Calculated properties

Y2Se3 [R-3, No. 148]; DFT-r2SCAN; unit-cell volume (hexagonal axes, 30 atoms): 893.4 Å³
AgSbSn [I4mm, No. 107]; DFT-PBEsol; unit cell volume: 138.3 Å³; number of formula units Z: 2
Y2RePt3Si4 [P-4m2, No. 115]; HISS; volume of the conventional unit cell (Z = 1): 168.3 Å³
HfTi2GeO8 [Pmm2]; MACE-MPA-0 (machine-learned potential); volume of the unit cell (12 atoms): 146.4 Å³
Au; DFT-PBEsol; unit cell volume (4 atoms): 67.91 Å³
β-Be3N2; DFT-PBEsol; conventional cell volume: 67.69 Å³; number of formula units Z: 2
Gd3O3N [P-31m, No. 162]; DFT-r2SCAN; conventional cell volume (14 atoms): 221.3 Å³; volume per atom: 15.81 Å³
GaAlAs2 [P6_3mc, No. 186]; r²SCAN+D3(BJ); unit cell volume: 174.1 Å³; number of formula units Z: 2
gamma-TaNO; r²SCAN-L; cell volume: 325.8 Å³; number of formula units Z: 8
Ba2CaPbSe4 [P2/m, No. 10]; MACE-MPA-0 (machine-learned potential); unit cell volume: 261.7 Å³; number of atoms in the cell: 8
CrFeNi2P2 [P-62m, No. 189]; PET-OMat-S (machine-learned potential); unit cell volume (18 atoms): 202.3 Å³
BaCa4Zn [P4/mmm, No. 123]; DFT-PBEsol; cell volume V: 221.8 Å³; number of atoms in the cell: 6
Ge2STe [R3m, No. 160]; DFT (LDA); volume of the unit cell (hexagonal axes): 262.9 Å³; number of atoms in the cell: 12
Y2O2Se [P-3m1]; DFT-PBEsol; volume of the conventional unit cell (5 atoms): 84.31 Å³
Hf2CrSi2 [P4/mbm, No. 127]; DFT-r2SCAN; unit cell volume (Z = 2): 164.5 Å³
Cu5InSe4 [P21]; r²SCAN+rVV10; volume of the unit cell: 384.2 Å³; number of formula units Z: 2; volume per atom: 19.21 Å³
eta-Nb3Ni2Si; DFT-r2SCAN; unit cell volume: 1387 Å³; number of atoms in the cell: 96
LiNbWO6 [P3]; DFT-PBEsol; volume of the unit cell: 96.84 Å³; number of formula units Z: 1; volume per atom: 10.76 Å³
Mn5O8 [C2/m]; r²SCAN+U; unit cell volume: 273.3 Å³; number of formula units Z: 2; volume per atom: 10.51 Å³
LuIn2AlO6 [R3, No. 146]; DFT-r2SCAN; unit cell volume (hexagonal axes): 350.3 Å³; number of formula units Z: 3
Cs4LaAc3Te8 [R-3m, No. 166]; r²SCAN+rVV10; unit cell volume (hexagonal axes): 2156 Å³; number of atoms in the cell: 48; volume per atom: 44.91 Å³
HfSSe [P-3m1, No. 164]; r²SCAN+rVV10; unit-cell volume: 142.3 Å³; number of formula units Z: 2
SrAuZn2Ge [I4mm]; DFT-PBEsol; unit cell volume (10 atoms): 200.0 Å³
TaO2Br [P4/mmm]; SevenNet-0 (machine-learned potential); conventional cell volume: 78.71 Å³; number of formula units Z: 1; volume per atom: 19.68 Å³